Simulation summary

Crystal, Space group, System, Theory, net magnetization [μB per atom]
Cs2CrClBr5, I4mm, +1.2% biaxial strain in the (001) plane, HSE06, 0.2
tetragonal Ni2Pt2Co3Mn, P-4m2, 4 GPa, PBEsol, 1.3